CuGeSiP3 (Cm) by r²SCAN -> volume of the unit cell (Z = 4) 443.3 Å³
Pb2SSe (Pmm2) by PET-MAD-S 1.6 (machine-learned potential) -> volume of the unit cell 113.3 Å³, number of formula units Z 1
Ti5Mo3 (P4/mmm) by r²SCAN -> volume of the unit cell (Z = 1) 130.1 Å³
TaFeIrNi (Pmmm) by GGA-PBEsol -> volume of the unit cell 52.01 Å³, number of formula units Z 1
BaIr2BP (I4mm) by GGA-PBEsol -> volume of the unit cell 181.5 Å³, number of formula units Z 2, volume per atom 18.15 Å³
Ta2WMoS8 (Pmm2) by r2SCAN+D3(BJ) -> volume of the unit cell 224.4 Å³, number of formula units Z 1
ordered K0.5Na0.5BO2 (C2) by r²SCAN -> volume of the unit cell (48 atoms) 601.9 Å³, volume per atom 12.54 Å³
GaMoO4 (C2/m) by r²SCAN -> volume of the unit cell (Z = 4) 298.8 Å³
TaBSe (R-3m) by r2SCAN+rVV10 -> volume of the unit cell (hexagonal axes) 270.5 Å³, number of formula units Z 6, volume per atom 15.03 Å³
YAu (Cmcm) by r²SCAN -> volume of the unit cell (Z = 4) 190.3 Å³
Sn3SbO4F3 (R3) by SevenNet-l3i5 (machine-learned potential) -> volume of the unit cell (hexagonal axes) 670.8 Å³, number of atoms in the cell 33
B5P2AsSb2 (R3m) by MACE-MPA-0 (machine-learned potential) -> volume of the unit cell (hexagonal axes, 30 atoms) 444.7 Å³, volume per atom 14.82 Å³
ordered Zr0.5Ti0.5N (Pmmn) by PET-MAD-S 1.6 (machine-learned potential) -> volume of the unit cell (8 atoms) 87.34 Å³
MoPt3 (Pmmm) by MACE-MPA-0 (machine-learned potential) -> volume of the unit cell 61.69 Å³, number of atoms in the cell 4, volume per atom 15.42 Å³
ScInN2 (P3m1) by PET-MAD-S 1.6 (machine-learned potential) -> volume of the unit cell 59.82 Å³, number of formula units Z 1
Sm2O2S (P-3m1) by r²SCAN -> volume of the unit cell (Z = 1) 88.55 Å³
Rb2PdF3Cl (Amm2) by r²SCAN -> volume of the unit cell 314.0 Å³, number of atoms in the cell 14
Na8SO3 (Pm-3m) by PET-OMAD-S (machine-learned potential) -> volume of the unit cell 195.9 Å³, number of atoms in the cell 12
ordered Cd0.8Hg0.2Te0.2S0.2Se0.6 (Pm) by Stillinger-Weber (force field) -> volume of the unit cell 566.8 Å³, number of atoms in the cell 20
CaRuAs2 (P4/nmm) by r²SCAN -> volume of the unit cell (Z = 2) 163.2 Å³
RbAuC2 (P4/mmm) by r²SCAN -> volume of the unit cell 104.8 Å³, number of atoms in the cell 4, volume per atom 26.20 Å³
SnReSe4 (P2/m) by rev-vdW-DF2 -> volume of the unit cell 139.2 Å³, number of atoms in the cell 6
ZrSSe (P3m1) by PBE+D3(BJ) -> volume of the unit cell (3 atoms) 69.25 Å³, volume per atom 23.08 Å³
TbZn2PN4 (I-42m) by r²SCAN -> volume of the unit cell (16 atoms) 180.2 Å³